Computed values

1. TaN(11−20) (ε-TaN structure)/In(101) interface: r2SCAN+rVV10 interfacial work of separation 1.12 J/m^2, metal–substrate work of adhesion Wa (not exceeding 2σ_metal) 1.03 J/m^2, contact angle 0 degrees, vertical distance across the interface 2.30 Å
2. monoclinic Sc8Ni2Pt in C2/m: r2SCAN logarithmic derivative of the magnetic moment with respect to volume 0.70, bulk modulus of elasticity 83.5 GPa
3. hexagonal molybdenum ditelluride (MoTe2) in P-6m2, Nb_Mo, 2h site at (1/3, 2/3, 0.32): DD-RSH-CAM (remark: further charges may be stable) (0/-) CTL above the VBM 0.30 eV, (0/-) CTL below the CBM 0.94 eV
4. BaNiO3-type barium titanium sulfide: r2SCAN position of the reflectivity dip 430 nm, minimum reflectance of the dip 24 %
5. rhombohedral MgHfS3 in R3c: r2SCAN net magnetic moment μ 0.00 μB per atom
6. defect chalcopyrite cadmium gallium selenide: r2SCAN+rVV10 and r2SCAN electron Fröhlich parameter αe 0.465, stabilisation energy of the electron polaron 12 meV, e⁻ polaron eff. mass 0.18 m₀, hole Fröhlich coupling constant 0.916, polaronic binding energy of a hole 24 meV, effective mass of the hole polaron 0.84 m₀
7. MgHgIrCu3 in R3m: HISS density of electronic states g(E) within roughly 0.4 eV on either side of the Fermi level 0.284 states/eV per atom, enthalpy of mixing ΔH_mix from the R-3m end members Mg2IrCu3 and Hg2IrCu3 -37.04 meV atom⁻¹
8. VCrMnGe in F-43m: r2SCAN net magnetic moment μ 0.50 μB per atom
9. tetragonal Rb2CuHgF6 in I4/mmm: r2SCAN formation energy -2.28 eV per atom
10. monoclinic CsVP2O7 in P21/c: r2SCAN+U absolute value of eQV_zz/h at the vanadium nucleus 11.4 MHz, maximum vanadium nuclear quadrupole resonance (NQR) frequency 2.45 MHz
11. hexagonal LuVN2 in P63/mmc, using the LuNbN2 cell parameters: PET-MAD-S 1.6 (machine-learned potential) (remark: without LO-TO splitting) highest phonon wavenumber at q = 0 (without LO–TO splitting) 657 1/cm
12. Mg2Pd2Ga3 in C2/m, (001) surface, 12.4 Å film: r2SCAN+SOC WF 4.16 eV
13. MgIr2Sn in P4/mmm: r2SCAN lightness (L*) 75, redness (a*) 0.00, color parameter b* 3, C*ab 3
14. monoclinic Zn2AlGaP2O2 in Pc: r2SCAN CBM effective mass 0.22 m₀
15. tetragonal TaCu2Al in P4/mmm: PBEsol ρ0λ averaged over transport directions 10.35 10⁻¹⁶ Ω m², ρλ perpendicular to the c-axis 11.37 10⁻¹⁶ Ω m², out-of-plane (c-axis) ρλ product 8.783 10⁻¹⁶ Ω m², Poisson's ratio (Voigt–Reuss–Hill average) 0.313, polycrystalline P-wave velocity 5.128 km/s, polycrystalline shear wave velocity 2.674 km/s
16. monoclinic Ti8C2N3 in C2/m, -0.75% isotropic strain within the (001) plane: r2SCAN density of electronic states g(E) within roughly 0.4 eV on either side of the Fermi level 0.499 states/eV per atom, strain energy per atom 1.860 meV atom⁻¹, average of the two in-plane principal stresses (tension taken as positive) -3.245 GPa
17. tetragonal AgCu in P4mm, Au_Ag (site 2 of 5), sublattice concentration 1/20: SOGGA density of electronic states g(E) within roughly 0.4 eV on either side of the Fermi level 0.282 states/eV per atom
18. orthorhombic Cs3KRb2S6 in Imm2: PBEsol polycrystalline P-wave velocity 2.657 km/s, polycrystalline shear wave velocity 1.244 km/s, Debye temperature ΘD from the average sound velocity 123.9 K
19. monoclinic AgAuSe4 in P21/m: r2SCAN+rVV10 bulk elastic modulus 38 GPa
20. monoclinic Gd6C3Cl5 in C2/m: r2SCAN, quasi-harmonic to first order average linear CTE at 300 K (r2SCAN) 11.9 10⁻⁶/K, mean linear CTE (300–1000 K, r2SCAN) 12.6 10⁻⁶/K, Grüneisen γ (300 K, r²SCAN) 0.96, αV BT (300 K, r²SCAN) 1.64 MPa/K
21. cubic Na3OCl in Pm-3m, N_O: DD-RSH-CAM (+/0) CTL above the VBM 3.30 eV, (+/0) CTL below the CBM 2.68 eV, (0/-) CTL above the VBM 5.13 eV, (0/-) CTL below the CBM 0.85 eV
22. tetragonal PtZn8 in I4/mmm: PET-OMAD-S (machine-learned potential) frequency of the lowest Γ-point optical mode (negative values denote imaginary frequencies) 78.30 1/cm
23. Se(10-10)/tetragonal GeO2(101): r2SCAN+rVV10 with HSE06 band edges valence band offset ΔEv (positive if lower in GeO2) 2.27 eV, conduction band offset ΔEc (positive if lower in GeO2) 0.0995 eV
24. tetragonal silica (SiO2) in I4/mmm: r2SCAN ΔE_hull 18 meV atom⁻¹, cohesive energy 6.45 eV per atom, ρ_calc 1.79 g cm⁻³; vs measured: SiO2 (amorphous, fused quartz glass): density = 2.2 g/cm³ (293 K); SiO2 (phase not stated): cohesive energy = 6.41 eV per atom
25. Zn3Al2 in Fddd: r2SCAN width of the hyperbolic frequency range 0.00 eV, avg. Im ε_inter for λ from 800 to 2500 nm 23
26. orthorhombic Mg2Zn3Se4Te in Imm2, external pressure of 4 GPa: PBEsol frequency of the lowest Γ-point optical mode (negative values denote imaginary frequencies) 32.61 1/cm, average high-frequency dielectric constant 6.472, directionally averaged long-wavelength refractive index 2.544
27. tetragonal HfZrRu2 in P4/mmm: r2SCAN lightness (L*) 76, redness (a*) 2, color parameter b* 3, C*ab 4
28. rhombohedral KNdS2 in R-3m, K_i, in the growth regime where the defect forms most readily: r2SCAN+rVV10 with HSE06 band edges defect formation enthalpy with the Fermi energy at midgap 0.46 eV
29. hexagonal Zr4BiAs2P in P-6m2: r2SCAN 4d-projected electron count per Zr site in the occupied bands 3.1, zirconium 4d band centre (filled states only, Fermi level at zero) -2.87 eV, 6s-projected electron count per Bi site in the occupied bands 1.6, bismuth 6s band centre (filled states only, Fermi level at zero) -11.36 eV, 6p-projected electron count per Bi site in the occupied bands 3.6, bismuth 6p band centre (filled states only, Fermi level at zero) -2.97 eV
30. tetragonal HgCdGeSe4 in I-4: r2SCAN+rVV10 C16 -3.6 GPa
31. monoclinic Ca2GaGeP in P21/m: r2SCAN+rVV10 EFG Vzz (Ga) 14.2 ×10²¹ V/m², Ga quadrupolar asymmetry parameter ηQ 0.18, absolute value of eQV_zz/h at the gallium nucleus 58.6 MHz, maximum gallium nuclear quadrupole resonance (NQR) frequency 29.5 MHz, EFG Vzz (Ge) -2.85 ×10²¹ V/m², Ge quadrupolar asymmetry parameter ηQ 0.12
32. MnPdTe4 in C2/m: r2SCAN+rVV10 energy barrier for interlayer sliding 8.37 meV/Å², energy barrier for interlayer sliding at the more resistant gap if two exist 8.37 meV/Å²